Ti3PdZn2 in No. 47 / r²SCAN / ρλ product along the least favorable axis: 14.2 ×10⁻¹⁶ Ω m²
Ba2CaB6O12 in No. 167 / r²SCAN shifted to the HSE06 gap / static index of refraction (electronic only): 1.65 / optical dielectric constant: 2.71 / RI at 589 nm: 1.66 / Δn (long-wavelength limit): 0.082 / optical birefringence at 589 nm: 0.085 / Abbe number: 69
CsNaNpTe3 in P21/m / r²SCAN+rVV10 / V/N: 39.3 Å³/atom
Na3AgCl6 in No. 14 / r²SCAN+rVV10 / Ag-site Vzz: -14.6 ×10²¹ V/m² / quadrupole asymmetry parameter for silver: 0.12
ZrPd2Mg in No. 194 / r²SCAN / ΔEf: -0.67 eV per atom
Sr3Zn4Ge4 in No. 71 / r²SCAN / absorptive part ε2 of the interband dielectric function averaged from 800 to 2500 nm: 12
TlH5P2O8 in C2/c, electrons / r²SCAN + SOC / maximum power factor divided by relaxation time at 300 K: 6.5 ×10¹⁰ W/(m K² s) / maximum power factor divided by relaxation time at 600 K: 7.6 ×10¹⁰ W/(m K² s) / maximum power factor divided by relaxation time at 900 K: 6.6 ×10¹⁰ W/(m K² s)
BaSi2 in No. 191, -3% (11-20) biaxial strain, out-of-plane dimension fixed / r²SCAN / frequency of the lowest Γ-point optical mode (negative values denote imaginary frequencies): -73.86 cm-1
MgZn2S2Se in No. 119 / PET-OMAD-S+D3(BJ) (machine-learned potential) / frequency of the lowest Γ-point optical mode (negative values denote imaginary frequencies): 69.47 cm-1
Ca6AlCr3Si6O24 in No. 15 / HSE / maximum absolute site-projected moment within Cr spheres: 2.47 Bohr magnetons
β-Bi2Ti4O11, +0.5% [010] uniaxial strain / HSE12 / calculated min. direct gap: 4.454 eV
Cs2AcBiS4 in No. 10 / r²SCAN+rVV10 / V/N: 32.3 Å³/atom
RbIn2UBr8 in No. 10 / r²SCAN+rVV10 / In-5s N(EF) per eV per In atom: 0.88 / In-5p N(EF) per eV per In atom: 0.073 / U-6d N(EF) per eV per U atom: 0.12 / U-5f N(EF) per eV per U atom: 0.45 / Br-4p N(EF) per eV per Br atom: 0.20
NiPtTe2 in No. 160 / r²SCAN+rVV10 / Te 5p electron count per atom (filled states): 4.1 / mean energy of the filled tellurium 5p states measured from the Fermi level: -3.76 eV
MgGa2GeO6 in No. 146, constrained to the MgGa2SnO6 lattice / GGA-PBEsol / frequency of the lowest Γ-point optical mode (negative values denote imaginary frequencies): 143.9 cm-1 / ε∞ (isotropic average): 4.364 / mean long-wavelength refractive index: 2.089 / double refraction (ne − no): -0.034
CsB3O5 in No. 19, structure from r2SCAN relaxation / G0W0 and the Bethe-Salpeter equation, for the lowest exciton, which may be dark or indirect / calculated optical bandgap (Eg^opt): 7.78 eV [lab value: optical gap = 7.42 eV (absorption edge)]